Q: What does PET-OMat-S (machine-learned potential) give for tetragonal Ti₃Mn₂Fe (#123)?
A: The conventional cell volume is 79.00 Å³ and the number of formula units Z is 1.